Q: What does DFT (r2SCAN) give for trigonal CdZn4S5 in P3m1, no. 156?
A: The magnetic moment per formula unit is 0.00 μB.

Q: What does PBEsol+SOC give for tetragonal NdScGe in I4/mmm, no. 139?
A: The magnetic moment per formula unit is 3.96 μB.

Q: What does DFT (PBEsol) give for rhombohedral MgCd2CuO4 in R3m, no. 160 (remark: another spin order may be lower)?
A: The magnetic moment per formula unit is 0.54 μB.

Q: What does DFT (r2SCAN) give for monoclinic Lu7HfV8O24 in Pm, no. 6 (remark: the magnetic order is undecided)?
A: The magnetic moment per formula unit is 0.44 μB.

Task: estimate the hybrid DFT (HSE06) result for tetragonal Ti5Zn4Al in P4/mmm, no. 123.
Answer: magnetic moment per formula unit 4.72 μB

Task: estimate the DFT (r2SCAN) result for orthorhombic Ba2Sr4Ge3N4 in Ccce, no. 68.
Answer: magnetic moment per formula unit 0.00 μB

Q: What does DFT (r2SCAN) give for trigonal GeSiSb2As2 in P3m1, no. 156?
A: The magnetic moment per formula unit is 0.00 μB.

Q: What does hybrid DFT (HSE06) give for rhombohedral Ba3SrHfO6 in R-3c, no. 167?
A: The magnetic moment per formula unit is 0.00 μB.